According to r²SCAN+U, monoclinic Ba₄Mn₃CrS₈O₃₂ [C2, #5] (remark: the magnetic order is undecided) has a total spin moment of 1.00 μB/formula unit.
At the DFT (r2SCAN) level, triclinic CaB₈O₇N₄ [P1, #1] shows a magnetic moment of 0.00 μB per formula unit.
At the DFT (r2SCAN) level, cubic Ga₄Ni₄Pr₃ [I4̄3m, #217] (remark: 4f moments left out) shows a magnetic moment of 1.42 μB/formula unit.
At the DFT (r2SCAN) level, trigonal CoFeSb₂ [P3̄m1, #164] shows a net moment per formula unit of 0.00 μB.
According to DFT (PBEsol), LaPt2Al [Cmcm] has a total magnetic moment of 0.00 μB per formula unit.
At the DFT (PBE) level, orthorhombic NiPdCoMn [Pmm2, #25] (remark: another spin order may be lower) shows a total spin moment per formula unit of 6.28 μB.
At the hybrid DFT (HSE06) level, WB6O12 [Pnnm] shows a net magnetic moment per formula unit of 0.00 μB.
At the r²SCAN+rVV10 level, CsInO2 [R-3m] shows a magnetic moment per formula unit of 0.00 μB.
At the r²SCAN+rVV10 level, BiIn2Se4 [Imma] shows a total magnetic moment per formula unit of 0.00 μB.
According to DFT (r2SCAN), PbSb2O6-type CaSb₂O₆ has a total magnetic moment of 0.00 μB per formula unit.
At the hybrid DFT (HSE06) level, trigonal MnHf₂Ba₃O₉ [P3̄m1, #164] (remark: other calculations of this phase find no net moment) shows a total magnetic moment of 3.0 μB/formula unit.
At the DFT (r2SCAN) level, triclinic BaAgSe₂O₈ [P1̄, #2] shows a total magnetic moment per formula unit of 0.00 μB.